Simulation summary

PBEsol+DMFT run on TiTe₃ (P4/mmm), under biaxial strain of -2% in the (110) plane finished: max. long-lived d moment (PM state) = 1.989 μB, largest equal-time local magnetic moment of any d shell = 2.265 μB
PBEsol+DMFT run on PdSnF₆ (R3̄m) finished: max. long-lived d moment (PM state) = 0.016 μB, largest equal-time local magnetic moment of any d shell = 1.027 μB
PBEsol+DMFT run on Ti₃Ni₂Au₃ (P6̄2m) finished: max. long-lived d moment (PM state) = 0.213 μB, largest equal-time local magnetic moment of any d shell = 1.648 μB, mass enhancement m*/m = 1.226
PBEsol+DMFT run on Ta2MoCO2 (Pm), on the lattice of Ta2MoCN2 finished: max. long-lived d moment (PM state) = 0.463 μB, largest equal-time local magnetic moment of any d shell = 1.762 μB, mass enhancement m*/m = 1.340
PBEsol+DMFT run on PrMo₂Si₂C (P4/mmm), under biaxial strain of -2.25% in the (001) plane finished: max. long-lived d moment (PM state) = 0.126 μB, largest equal-time local magnetic moment of any d shell = 1.714 μB, mass enhancement m*/m = 1.090
PBEsol+DMFT run on Cr2PtB2 (Immm) (remark: not the ground state) finished: max. long-lived d moment (PM state) = 0.519 μB, largest equal-time local magnetic moment of any d shell = 2.071 μB, mass enhancement m*/m = 1.483
PBEsol+DMFT run on Co₂Ge (P4/nmm), neutral Co-on-Ge antisite, 24-site supercell finished: max. long-lived d moment (PM state) = 0.936 μB, largest equal-time local magnetic moment of any d shell = 1.680 μB
PBEsol+DMFT run on Fe₂NiGa(100) surface (I4/mmm), 3.5 Å thick finished: max. long-lived d moment (PM state) = 2.261 μB, largest equal-time local magnetic moment of any d shell = 2.587 μB
PBEsol+DMFT run on Ni3N (P6322) finished: max. long-lived d moment (PM state) = 0.092 μB, largest equal-time local magnetic moment of any d shell = 1.072 μB
PBEsol+DMFT run on Pt₂Pd₂CoNi₃ (C2/m) finished: max. long-lived d moment (PM state) = 1.807 μB, largest equal-time local magnetic moment of any d shell = 2.006 μB
PBEsol+DMFT run on In₂MnZnF₆ (Fm3̄m), under uniaxial strain of -1% in the [110] direction finished: max. long-lived d moment (PM state) = 4.904 μB, largest equal-time local magnetic moment of any d shell = 4.913 μB
PBEsol+DMFT run on Cu₃AgO₄ (Fmmm) finished: max. long-lived d moment (PM state) = 0.707 μB, largest equal-time local magnetic moment of any d shell = 0.908 μB
PBEsol+DMFT run on hcp Ru (P63/mmc) finished: max. long-lived d moment (PM state) = 0.056 μB, largest equal-time local magnetic moment of any d shell = 1.585 μB, mass enhancement m*/m = 1.186
PBEsol+DMFT run on rhombohedral MoS₂, shear strain of +3.6% between the [11̄00] and [0001] directions finished: max. long-lived d moment (PM state) = 0.049 μB, largest equal-time local magnetic moment of any d shell = 1.720 μB
PBEsol+DMFT run on Hf₂VIn (P4/mmm) finished: max. long-lived d moment (PM state) = 0.906 μB, largest equal-time local magnetic moment of any d shell = 2.022 μB, mass enhancement m*/m = 1.599
PBEsol+DMFT run on Zr4Ti4SiGe3 (I4mm) finished: max. long-lived d moment (PM state) = 0.322 μB, largest equal-time local magnetic moment of any d shell = 1.660 μB, mass enhancement m*/m = 1.265